DFT results

YBiSiO5 (space group Pbca) by r2SCAN + SOC => valence-band spin splitting 0.00 meV, linear-in-k valence-band spin-splitting parameter 0.00 eV Å, CB spin splitting 0.00 meV, coefficient α of the linear-in-k spin splitting in the conduction band 0.00 eV Å
BaYBO4 (space group P21/m) by r2SCAN + SOC => valence-band spin splitting 0.00 meV, linear-in-k valence-band spin-splitting parameter 0.00 eV Å, CB spin splitting 0.00 meV, coefficient α of the linear-in-k spin splitting in the conduction band 0.00 eV Å
Lu2Ta2O7Cl2 (space group C2/m) by r2SCAN + SOC => valence-band spin splitting 0.00 meV, linear-in-k valence-band spin-splitting parameter 0.00 eV Å, CB spin splitting 0.00 meV, coefficient α of the linear-in-k spin splitting in the conduction band 0.00 eV Å
P11H3 (space group Cm) by r2SCAN + SOC => valence-band spin splitting 1 meV, CB spin splitting 0.00 meV